Calculated properties

## PbMgI4 (space group P2/m)
HSE06+D3 results
magnetic moment: 0.00 μB per formula unit

## V2Al (space group I4/mcm)
DFT-r2SCAN results
remark: another spin order may be lower
magnetic moment: 1.01 μB per formula unit

## Sn2Rh4VNb (space group Cmmm)
DFT-HSE06 results
remark: not the ground state
magnetic moment: 2.12 μB per formula unit

## Pd7Ir2Ta3 (space group C2/m)
DFT-r2SCAN results
magnetic moment: 0.00 μB per formula unit

## Pd5Tl2Bi (space group P4/mmm)
DFT-r2SCAN results
magnetic moment: 0.00 μB per formula unit

## TiNaO2 (space group R-3m)
DFT (LDA) results
magnetic moment: 0.00 μB per formula unit

## Fe5SbAs3 (space group Imm2)
DFT-HSE06 results
remark: another spin order may be lower
magnetic moment: 12.26 μB per formula unit

## Ga12NiEu4 (space group Im-3m)
PBE+U results
magnetic moment: 0.00 μB per formula unit

## PtIrFeV (space group Pmmm)
PBEsol+SOC results
remark: doubtful
magnetic moment: 1.57 μB per formula unit

## Mg2AlSbO6 (space group R3)
DFT-r2SCAN results
magnetic moment: 0.00 μB per formula unit

## TlKRb2Te4 (space group P-6m2)
r2SCAN+rVV10 results
magnetic moment: 0.00 μB per formula unit

## MnSrCs4Se4 (space group I222)
DFT-PBE results
magnetic moment: 0.00 μB per formula unit

## Mn2CaSrO6 (space group Cmmm)
r2SCAN+U results
magnetic moment: 0.00 μB per formula unit

## IrCo5Ni (space group Cmmm)
DFT-r2SCAN results
remark: another spin order may be lower
magnetic moment: 10.64 μB per formula unit

## Sb2N2Se3F12 (space group P1)
r2SCAN+D4 results
magnetic moment: 0.00 μB per formula unit

## VMgRb2F6 (space group Fm-3m)
r2SCAN+U results
magnetic moment: 3.0 μB per formula unit

## SnMnNP (space group P3m1)
SCAN results
remark: another spin order may be lower
magnetic moment: 2.77 μB per formula unit

## Ti35Re (space group P-6m2)
DFT-r2SCAN results
magnetic moment: 0.00 μB per formula unit

## Pr2Au5Zn5 (space group Cmmm)
r2SCAN+rVV10 results
remark: 4f moments left out
magnetic moment: 0.00 μB per formula unit

## GaCu2Mn (space group F-43m)
LDA+SOC results
remark: another spin order may be lower
magnetic moment: 3.16 μB per formula unit

## NbVO4 (space group Cm)
DFT-PBEsol results
remark: another spin order may be lower
magnetic moment: 1.72 μB per formula unit

## Ga2PdMn (space group P4/mmm)
HSE12s results
remark: other calculations of this phase find no net moment
magnetic moment: 3.38 μB per formula unit

## Sn3Li4 (space group Immm)
DFT-r2SCAN results
magnetic moment: 0.00 μB per formula unit

## Pd3Co3Fe2 (space group P3m1)
HISS results
remark: another spin order may be lower
magnetic moment: 13.68 μB per formula unit

## Li5Sb4 (space group Immm)
r2SCAN+rVV10 results
magnetic moment: 0.00 μB per formula unit

## Nb8W7Si3B6 (space group I4/mcm)
DFT-r2SCAN results
magnetic moment: 0.00 μB per formula unit

## Zn2Mg3As2Te2 (space group P-4m2)
r2SCANh results
magnetic moment: 0.00 μB per formula unit

## TlBiMoO5 (space group C2/m)
DFT-r2SCAN results
magnetic moment: 0.00 μB per formula unit

## Cd4Sr4SbAs3F4 (space group P4mm)
r2SCAN+rVV10 results
magnetic moment: 0.00 μB per formula unit

## RhSeSO8 (space group Cm)
DFT (LDA) results
remark: another spin order may be lower
magnetic moment: 0.99 μB per formula unit

## MnBr2 (manganous bromide) (space group P-3)
r2SCANh results
magnetic moment: 3.6 μB per formula unit

## ZnMn3 (space group P4/mmm)
DFT-r2SCAN results
magnetic moment: 3.78 μB per formula unit